## TlAl(SO4)2 (P-3m1)
hybrid DFT (HSE06) results
electronic dielectric constant: 2.52
refractive index: 1.59
linear birefringence: 0.005
electronic zero-frequency reflectivity R(0): 0.051
electronic contribution to the polarizability: 13.9 Å³ per formula unit

## NiTiF8 (C2/c)
r2SCAN+rVV10 results
mass per unit volume: 3.68 g/cm3
energy above the lowest-energy combination of other phases: 8 meV per atom
cohesive energy: 4.32 eV/atom

## Cu4AuZn (P6/mmm)
DFT (r2SCAN) results
mean net atomic charge of Cu from Bader analysis: 0.06 e
mean net atomic charge of Au from Bader analysis: -0.66 e
mean net atomic charge of Zn from Bader analysis: 0.41 e

## Mg4Ag (I4/m)
DFT (r2SCAN) results
mean Bader basin volume V_Bader of Mg: 14.9 Å3
mean Bader basin volume V_Bader of Ag: 43.4 Å3

## LaNiGa (Pnma)
DFT (r2SCAN) results
N(E_F): 0.62 per eV per atom

## MgGa (P4/mmm)
DFT (r2SCAN) results
magnitude of the Ga quadrupole coupling constant: 14.0 MHz
highest-frequency Ga NQR line: 7.00 MHz

## ThCoGa (P-62m)
DFT (r2SCAN) results
intraband plasma frequency Ω_p: 3.2 eV
v_F,rms: 0.33 ×10⁶ m/s
total density of states at E_F (spin up + spin down): 0.65 per eV per atom
electron-phonon interaction constant λ_el-ph: 0.48
transport EPC parameter: 0.49
phonon energy at 50% of the integrated transport EPC strength λ_tr: 13 meV

## NaBi2TaO6 (R3), R3 order with 50% unlike pairs
MACE-MPA-0 (machine-learned potential) results
elastic-constant Debye temperature T_D: 278.2 K

## Ca2AgAl3 (P6_3/mmc)
DFT (r2SCAN) results
spectral reflectance R(λ) at 450 nm: 61 %
spectral reflectance R(λ) at 550 nm: 60 %
spectral reflectance R(λ) at 633 nm: 55 %
spectral reflectance R(λ) at 650 nm: 56 %

## Cu2Au3 (I4/mmm)
DFT (r2SCAN) results
ħω_p: 8.30 eV
rms electron group velocity at E_F: 12.0 ×10⁵ m/s
bulk resistivity × electron mean free path: 8.73 ×10⁻¹⁶ Ω m²
minimum plasma frequency: 7.80 eV
highest plasma frequency ω_p in any direction: 8.53 eV
figure of merit ρλ along the optimal transport axis: 8.12 ×10⁻¹⁶ Ω m²

## BaTaS3 (Pm-3m)
DFT (r2SCAN) results
mean Bader basin volume V_Bader of Ba: 26.0 Å3
mean Bader basin volume V_Bader of Ta: 12.3 Å3
mean Bader basin volume V_Bader of S: 25.5 Å3

## Sr7CaMnFe7O24 (R3m)
hybrid DFT (HSE06) results
calculated VBM–CBM gap: 0.00 eV

## Y2ZrAg3 (P-3m1)
PET-OMat-S (machine-learned potential) results
G_VRH: 19.16 GPa
polycrystalline Young's modulus (Hill): 52.77 GPa
C11: 107.7 GPa
C12: 59.58 GPa
C13: 48.76 GPa
C33: 114.7 GPa

## K2AcBiSe4 (P2/m)
DFT-PBEsol results
remark: doubtful
direction-averaged hole mass m_h (harmonic mean): 0.929 m0

## FeRh2Se4 (Cm)
DFT (r2SCAN) results
magnetic moment: 0.00 μB per atom

## HfS2 (P6_3/mmc)
HSE06+D3 results
mass per unit volume: 5.946 g/cm3
mean distance to the closest neighbouring atom: 2.550 Å
unit-cell edge length a: 3.511 Å
unit-cell edge length c: 12.69 Å
minimum distance from Hf to any other atom: 2.550 Å
experimental value: HfS2 (P-3m1): density 6.03 g/cm³